Calculated properties

According to PET-OMAD-S (machine-learned potential), AsCdPSn in I2₁2₁2₁, #24 has a unit cell volume of 423.2 Å³ and a number of atoms in the cell of 16.
At the r2SCAN level, Cu₂Mo₂O₅ in C2/m, #12 shows a volume of the conventional unit cell of 205.2 Å³ and a number of atoms in the cell of 18.
According to r2SCAN+rVV10, Cu₃FK₂S₂ in R3̄m, #166 has a unit cell volume (hexagonal axes, 24 atoms) of 514.8 Å³ and a volume per atom of 21.45 Å³.
According to r2SCAN, Ba₃MgTe₄ in Pm3̄m, #221 has a unit cell volume of 325.5 Å³ and a number of atoms in the cell of 8.
According to TM, Cl₆MgMo in R3̄, #148 has a volume of the conventional unit cell (hexagonal axes, Z = 3) of 528.6 Å³.
According to PBEsol, Ni3Ge2Si in P21/c has a volume of the conventional unit cell of 304.3 Å³ and a number of atoms in the cell of 24.
According to LDA, Al₃CoNiRu in P4mm, #99 has a unit cell volume (6 atoms) of 71.16 Å³.
At the PBEsol level, ordered K₀.₅Li₀.₅TaO₃ in Pmm2, #25 shows a cell volume of 125.3 Å³, a number of atoms in the cell of 10 and a volume per atom of 12.53 Å³.
According to r2SCAN, Ba2Al3Si in Pmm2 has a volume of the conventional unit cell (6 atoms) of 178.4 Å³.
According to PBE, Al₅Cu₃Pt₂ in P4/mmm, #123 has a volume of the conventional unit cell of 140.2 Å³ and a number of atoms in the cell of 10.
At the PBEsol level, CrFe₂Ni₉ in P4/mmm, #123 shows a unit-cell volume of 127.5 Å³, a number of formula units Z of 1 and a volume per atom of 10.63 Å³.
At the r2SCAN+rVV10 level, Ba₃Bi₂O in Pbam, #55 shows a conventional cell volume of 841.7 Å³ and a number of atoms in the cell of 24.
At the r2SCAN level, AsBe₆BiP₂ in Fmm2, #42 shows a volume of the unit cell of 604.2 Å³ and a number of atoms in the cell of 40.
At the PBEsol level, Ca2SnF8 in C2/m shows a volume of the unit cell (22 atoms) of 304.5 Å³ and a volume per atom of 13.84 Å³.
According to r2SCAN, BaLaNiO₆Ru in F4̄3m, #216 has a cell volume V (Z = 4) of 496.4 Å³.
According to PBEsol, ZrAgSi2 in P4/nmm has a unit cell volume of 132.3 Å³ and a number of atoms in the cell of 8.
According to HSE06, Zn2Sn2AsP3 in C2 has a cell volume V of 374.7 Å³ and a number of formula units Z of 2.
According to PBEsol, Nb₃Sc₂Zn in P4/mmm, #123 has a unit cell volume (Z = 1) of 109.1 Å³ and a volume per atom of 18.18 Å³.
At the PBEsol level, Co in Fm-3m shows a cell volume V (4 atoms) of 41.60 Å³.
According to LDA, InGeO3 in P-31m has a cell volume V (10 atoms) of 142.1 Å³.
According to LDA, Bi2GeTe4 in C2/m has a cell volume V of 446.7 Å³ and a number of atoms in the cell of 14.
At the PBEsol level, CuPr₂S₄ in I4/mmm, #139 shows a cell volume V (Z = 2) of 281.9 Å³ and a volume per atom of 20.14 Å³.
According to HSEsol, GaNi₄Pt₄ in I4/mmm, #139 has a volume of the conventional unit cell of 233.9 Å³, a number of atoms in the cell of 18 and a volume per atom of 12.99 Å³.
According to r2SCAN, Ir₂Sn₅Zn₃ in P1, #1 has a cell volume V (10 atoms) of 220.4 Å³.
At the r2SCAN+rVV10 level, Bi₂Mg₄PbRb in P4/mmm, #123 shows a cell volume of 245.3 Å³, a number of atoms in the cell of 8 and a volume per atom of 30.66 Å³.
At the r2SCAN level, B₆ScTaZr in P6mm, #183 shows a unit cell volume of 87.57 Å³ and a number of atoms in the cell of 9.
At the r2SCAN level, CsLa₂RuTe₂ in P3̄m1, #164 shows a conventional cell volume of 223.6 Å³, a number of formula units Z of 1 and a volume per atom of 37.27 Å³.
At the r2SCAN level, V₂P (divanadium phosphide) in P6̄2m, #189 shows a conventional cell volume (Z = 3) of 112.1 Å³ and a volume per atom of 12.46 Å³.
According to PBEsol, BaCaAu2P2 in C2/m has a conventional cell volume (12 atoms) of 268.4 Å³.
At the MACE-MPA-0 (machine-learned potential) level, Ga2AlPAs2 in P3m1 shows a volume of the unit cell of 135.4 Å³ and a number of formula units Z of 1.
At the PBEsol level, CaYPd4Au2 in I4/mmm shows a cell volume of 274.2 Å³ and a number of formula units Z of 2.
According to r2SCAN+D4, SOF₂ (thionyl difluoride) in Pnma, #62 has a volume of the unit cell (Z = 4) of 251.2 Å³.